Simulation summary

Formula	Symmetry	Method	Result
AlCrTaO6	P42nm	DFT-r2SCAN	site moments (Cr) 1.73 μB
MnPd₄PtP	P4/mmm	DFT-r2SCAN	site moments (Mn) 4.23 μB; site moments (Pd) 0.06 μB; site moments (Pt) 0.15 μB